Computed values

α-cristobalite silica (SiO2) by r2SCAN → phonon entropy at 50 K 3.9 J/(mol K), phonon entropy at 100 K 11.1 J/(mol K), phonon entropy at 200 K 27.9 J/(mol K), phonon entropy at 298 K 43.2 J/(mol K), phonon entropy at 600 K 80.7 J/(mol K), phonon entropy at 1000 K 114.3 J/(mol K); vs measured: standard entropy = 43.4 J/(mol K) (α-cristobalite, 298 K)
orthorhombic ZrPd4Sn (#65) by r2SCAN → distance to the convex hull 60 meV/atom, cohesive energy per atom 4.90 eV per atom, total density of states (TDOS) at E_F 0.41 per eV per atom, unrenormalised electronic heat capacity coefficient 5.82 mJ/(mol K²), calculated density 10.49 g/cm³, formation energy with SOC -0.667 eV per atom
GeIrTe (P21/c) by r2SCAN → constant-volume heat capacity at 50 K 19.2 J/(mol K), constant-volume heat capacity at 100 K 47.1 J/(mol K), constant-volume heat capacity at 200 K 65.7 J/(mol K), constant-volume heat capacity at 298 K 70.5 J/(mol K), constant-volume heat capacity at 600 K 73.8 J/(mol K), constant-volume heat capacity at 1000 K 74.4 J/(mol K)
Ba2GaSbO6 (Fm-3m) by PET-OMAD-S (machine-learned potential) → lowest optical-branch frequency at the BZ center (negative for an imaginary mode) 125.0 cm^-1, mean linear expansion coefficient α at 300 K 11.64 ppm/K, Gruneisen gamma at 300 K 1.931, isobaric heat capacity C_p at T = 300 K 212.9 J/(mol K), S(298.15 K) 234.4 J/(mol K)
monoclinic Ba5Ga2Bi5 (#12) by r2SCAN+rVV10 → distance to the convex hull 71 meV/atom, cohesive energy per atom 3.39 eV per atom, total density of states (TDOS) at E_F 0.43 per eV per atom, unrenormalised electronic heat capacity coefficient 12.2 mJ/(mol K²), calculated density 6.99 g/cm³, formation energy with SOC -0.891 eV per atom
tetragonal Pd4Al (#87) by PBEsol+DMFT → Sommerfeld constant 3.875 mJ/(mol K²)
orthorhombic TlSrVO4 (#19) by r2SCAN → constant-volume heat capacity at 50 K 45.5 J/(mol K), constant-volume heat capacity at 100 K 84.7 J/(mol K), constant-volume heat capacity at 200 K 121.8 J/(mol K), constant-volume heat capacity at 298 K 140.0 J/(mol K), constant-volume heat capacity at 600 K 162.4 J/(mol K), constant-volume heat capacity at 1000 K 170.1 J/(mol K)
ZrTi2NbN4 (P4/mmm) by PBEsol+DMFT → Sommerfeld constant 8.776 mJ/(mol K²)